{"compound": "Sn2O3", "space_group": "R-3", "method": "r²SCAN+rVV10", "unit-cell volume (hexagonal axes) [Å³]": 503.7, "number of formula units Z": 6}
{"compound": "BaSr2As2", "space_group": "P-3m1", "method": "HSE06", "unit-cell volume (Z = 1) [Å³]": 182.6, "volume per atom [Å³]": 36.53}
{"compound": "TaWRu", "space_group": "Amm2", "method": "MACE-MPA-0 (machine-learned potential)", "unit-cell volume [Å³]": 191.8, "number of atoms in the cell": 12}
{"compound": "PtSi2", "space_group": "Pa-3", "method": "r2SCAN", "unit-cell volume [Å³]": 203.4, "number of atoms in the cell": 12}
{"compound": "Fe3CoPt4", "space_group": "C2/m", "method": "PBEsol", "unit-cell volume (Z = 2) [Å³]": 212.8}
{"compound": "WSb2", "space_group": "Fdd2", "method": "SevenNet-0 (machine-learned potential)", "unit-cell volume (Z = 16) [Å³]": 1092}
{"compound": "Sn2SiS2Se4", "space_group": "P3m1", "method": "r²SCAN+rVV10", "unit-cell volume [Å³]": 212.6, "number of formula units Z": 1, "volume per atom [Å³]": 23.63}
{"compound": "Zr3O3N2", "space_group": "P-1", "method": "r2SCAN", "unit-cell volume [Å³]": 228.5, "number of formula units Z": 2}